GaN (gallium nitride), pair made of N-site As and Ga-site Zn by HSE06 (remark: As_N–Zn_Ga can rearrange into a lower defect) → total magnetization for charge state q = 0 1 μ_B, total magnetization for charge state q = -1 0 μ_B
GaAs (gallium arsenide), pair made of Ga-site Cu and As-site Si by HSE06 (remark: Cu_Ga–Si_As can rearrange into a lower defect) → total magnetization for charge state q = -1 0 μ_B, total magnetization for charge state q = -2 1 μ_B, total magnetization for charge state q = -3 0 μ_B
zircon-type hafnium silicate, pair made of Si-site Al and Si on the Hf site by HSE06 (remark: Al_Si–Si_Hf(+1) can rearrange into a lower defect; Al_Si–Si_Hf can rearrange into a lower defect; the host may rearrange around Al_Si–Si_Hf(+1)) → total magnetization for charge state q = +1 2 μ_B
m-hafnium oxide, pair made of Hf-site Al and a Cu interstitial defect by HSE06 → total magnetization for charge state q = +3 1 μ_B, total magnetization for charge state q = +2 0 μ_B, total magnetization for charge state q = +1 1 μ_B, total magnetization for charge state q = 0 0 μ_B, total magnetization for charge state q = -2 0 μ_B
monoclinic gallium oxide, O-site C by HSE06 → total magnetization for charge state q = +4 0 μ_B, total magnetization for charge state q = 0 0 μ_B, total magnetization for charge state q = -1 1 μ_B, total magnetization for charge state q = -2 0 μ_B
4H-silicon carbide, pair made of C on the Si site and C-site S by HSE06 (remark: C_Si–S_C can rearrange into a lower defect) → total magnetization for charge state q = +1 1 μ_B, total magnetization for charge state q = 0 0 μ_B